| compound | symmetry | method | result |
|---|---|---|---|
| trigonal CsLiCdS$_2$ | P3m1 | r2SCAN | unit cell volume (5 atoms) 131.4 Å³ |
| cubic Ag$_3$YBr$_6$ | Fm$\bar{3}$m | PBEsol | unit cell volume (Z = 4) 1262 Å³ |
| monoclinic AlInSi$_2$O$_7$ | C2 | r2SCAN | unit-cell volume 234.6 Å³; number of atoms in the cell 22 |
| half-Heusler TiNiSi | - | PBE+SOC | volume of the unit cell 173.5 Å³; number of atoms in the cell 12 |